Computed values

According to r2SCAN+rVV10, BaP2S6 (space group C2/c) has a ΔHf of -0.8 eV per atom.